monoclinic Ba6 Cl2 S1 Se3 (C2/m) by r²SCAN+rVV10 → colour CIELAB (L*) 24, colour CIELAB (a*) -5, colour CIELAB (b*) -19, colour CIELAB (C*) 20
epsilon-Co3N, no spin by LDA (remark: doubtful: it includes the strain energy of another functional's geometry) → energy relative to the ferromagnetic start -6.57 meV per Co atom
Sr2SnGeN (P21/m) by r²SCAN+rVV10 → resistivity times mean free path along worst axis 478 ×10⁻¹⁶ Ω m²
C21H14F2OS (P21) by r²SCAN+rVV10 → mean Bader charge (C) 0.07 e, mean Bader charge (H) 0.07 e, mean Bader charge (O) -1.15 e, mean Bader charge (S) 0.11 e, mean Bader charge (F) -0.70 e
tetragonal Ni1 O4 Sb1 (I41md) by r²SCAN+U → states at the Fermi level 0.031 per eV per atom
cubic B3 Ca4 Mg1 N6 (Im-3m) by r2SCAN → interband ε2 (3 eV) 0.65, interband ε2 (5 eV) 6.4
triclinic P3 Ru1 (P-1), N atom occupying a P lattice site, site 2i at 0.16 0.78 0.34 by r²SCAN with HSE06 band edges → zero phonon line (hole capture at charge -1) 1.41 eV, relaxation energy (hole capture at charge -1) 0.20 eV, mean phonon energy (hole capture at charge -1) 39 meV, lower bound on the Huang Rhys factor (hole capture at charge -1) 5.0, classical barrier to nonradiative capture (hole capture at charge -1) 1.86 eV, emission peak if radiative (hole capture at charge -1) 1.22 eV
cubic Hf1 S2 (110) (Fd-3m), terminated by half a plane of Hf1 S2 over Hf1 S2, from the bulk band edges by r2SCAN → surface electron affinity 5.60 eV
La2Pt4InGe3 (P-4m2) by r2SCAN → quadrupole coupling size (In) 182 MHz, highest NQR line (In) 30.3 MHz
cubic Cu1 Mg1 Ni1 Sc1 (F-43m) by r2SCAN → interband ε2 (3 eV) 8.6, interband ε2 (5 eV) 4.7
monoclinic Cl6 Na2 V1 (P21/c) by r²SCAN+U → site moments (V) 0.98 μB
rhombohedral Cd1 In1 P1 S1 (R3m) by r²SCAN and r²SCAN+rVV10 (remark: signs depend on the cell's orientation) → Pockels coefficient (r33) -3.09 pm/V, Pockels coefficient (r22) 2.02 pm/V, Pockels coefficient (r51) 1.56 pm/V, Pockels coefficient (r13) 1.41 pm/V
trigonal F9 Mn2 Rb3 Zn1 (P-3m1) by r²SCAN+U → electrons per atom (filled shells, F 2p) 5.8, band centre from the valence band top (filled shells, F 2p) -3.83 eV
Fr2MgSe2 (Ibam) by r²SCAN+rVV10 shifted to the HSE06 gap → refractive index at 589 nm (along a) 2.11, refractive index at 589 nm (along b) 2.10, refractive index at 589 nm (along c) 2.13
monoclinic Cl6 Mn1 Pb1 (C2/c) by r²SCAN+U+rVV10 → energy above hull 15 meV/atom, density 4.04 g/cm³, formation energy with spin-orbit coupling -1.092 eV/atom
Ba2InAlTe5 (Cmc21), at 300 K by r²SCAN+rVV10 → median speed (heat carriers along the best direction) 1.1 km/s, median lifetime (heat carriers along the best direction) 4.0 ps
tetragonal Cu1 Ta3 (P4/mmm) by r2SCAN → volume 16.5 Å³/atom
m-ZrO2, F-Si pair (F_i–Si_Zr) by HSE06 (remark: Si_Zr–F_i can rearrange into a lower defect; the host may rearrange around Si_Zr–F_i(+2); F_i(+1) can rearrange into a lower defect; F_i can rearrange into a lower defect) → binding energy (positive if they attract) (Fermi level at the host's own trapped hole's level) 0.41 eV
tetragonal Cu2 Si2 Th1 (I4/mmm) by r2SCAN → superconducting temperature at other mu star (0.10) 0.00 K, superconducting temperature at other mu star (0.16) 0.00 K
trigonal Ga3 In1 S1 Te3 (P3m1), at 1 GPa by DD-PBE0 → calculated band gap 1.05 eV
ZrB (Pnma) by r2SCAN → bulk modulus 177 GPa
hexagonal Bi2 Sn1 Zr6 (10-10) (P-62m), terminated by Zr over Bi by r2SCAN → tensile surface stress averaged over directions 1.1 N/m
Cr3CoIr12 (P4/mmm) by r2SCAN → sizes of spin moments (with spin-orbit coupling, Cr) 2.35 μB, sizes of spin moments (with spin-orbit coupling, Co) 1.90 μB, sizes of spin moments (with spin-orbit coupling, Ir) 0.30 μB, net spin moment (with spin-orbit coupling) 1.73 μB per formula unit
tetragonal Cd1 S2 Zn1 (I-42d) by r2SCAN → bulk modulus 69 GPa